## TiPt8 on ZnTe(001)
r2SCAN results
interfacial energy: 0.80 J/m^2

## Re₂P on top of GaN(0001)
r2SCAN results
interfacial energy: 1.87 J/m^2

## PdTe on top of ZnO(0001̄)
r2SCAN results
interfacial energy: 1.19 J/m^2

## Ti₅Si₃ on top of Si(111), with Au segregated at the interface
r2SCAN results
interfacial energy: 0.82 J/m^2

## V₂C on top of InP(100)
r2SCAN results
interfacial energy: 0.84 J/m^2

## MoNi₃ on top of GaAs(100)
r2SCAN results
interfacial energy: 0.99 J/m^2

## Ir on 4H-SiC(000-1)
r2SCAN results
interfacial energy: 0.20 J/m^2

## La5Si3 on Si(111), with segregated O
r2SCAN results
interfacial energy: -1.60 J/m^2

## Ta₂Se on top of InP(110)
r2SCAN results
interfacial energy: 0.36 J/m^2

## TiRh₃ on top of AlGaN₂(0001)
r2SCAN results
interfacial energy: 1.53 J/m^2

## VSi₂ on top of AlN(0001̄)
r2SCAN results
interfacial energy: 2.61 J/m^2

## PtSb on top of GaN(0001)
r2SCAN results
interfacial energy: 1.36 J/m^2

## LaGa₂ on top of Si(111)
r2SCAN results
interfacial energy: 0.53 J/m^2

## ScSi on top of Si(111)
r2SCAN results
interfacial energy: 1.04 J/m^2

## Nb₅Si₃ on top of Si(100), with Mg segregated at the interface
r2SCAN results
interfacial energy: 1.43 J/m^2

## PdIn on top of GaAs(110)
r2SCAN results
interfacial energy: 0.91 J/m^2